First-principles data

r2SCAN run on Ba2RhTiO6 (#225) finished: magnetic transition temperature (MFA) = 313 K, paramagnetic Curie temperature θ_p = 313 K, magnon bandwidth = 223 meV